Q: What does PET-MAD-S 1.6 (machine-learned potential) give for HgPbSTe (R3m)?
A: The unit-cell volume (hexagonal axes) is 397.5 Å³, the number of atoms in the cell is 12 and the volume per atom is 33.12 Å³.

Q: What does PBEsol+D3 give for KLi2P (Fm-3m)?
A: The unit-cell volume is 277.4 Å³ and the number of atoms in the cell is 16.

Q: What does MACE-MPA-0+D3(BJ) (machine-learned potential) give for Hf2SiGeO8 (I-4)?
A: The volume of the unit cell (24 atoms) is 242.3 Å³.

Q: What does r2SCAN meta-GGA give for Ti3TcO (P4/mmm)?
A: The conventional cell volume is 66.50 Å³ and the number of formula units Z is 1.